With DFT-r2SCAN, we obtain for the (010) surface of monoclinic In3Rh2Y2 in #12 (terminated by In3Rh2Y2 over In3Rh2Y2) a surface energy per unit area of 1.31 J m⁻².
Calculations on the (010) surface of orthorhombic Au3LaSr in #63 with DFT-r2SCAN yield a surface energy per unit area of 0.74 J m⁻².
Calculations on the (221) surface of cubic Be3Mn in #221 with DFT-PBEsol yield a surface energy per unit area of 3.01 J m⁻².
With DFT-r2SCAN, we obtain for the (0001) surface of trigonal AlCo4Fe in #156 a surface energy per unit area of 2.44 J m⁻².
With MACE-MPA-0 (machine-learned potential), we obtain for the (11-20) surface of rhombohedral AlCoLa2O6 in #148 (d_slab = 5.4 Å) a surface energy per unit area of 0.75 J m⁻².
With DFT-HSE06, we obtain for the (010) surface of orthorhombic MoW5Ta6 in #71 (d_slab = 20.4 Å) (remark: doubtful: it includes the strain energy of another functional's geometry) a surface energy per unit area of 3.16 J m⁻².
With DFT-r2SCAN, we obtain for the (11-22) surface of trigonal Os2WNb5 in #152 a surface energy per unit area of 3.10 J m⁻².
With DFT-PBEsol, we obtain for the (001) surface of monoclinic AgPt5Mg6 in #10 (d_slab = 13.7 Å) a surface energy per unit area of 1.35 J m⁻².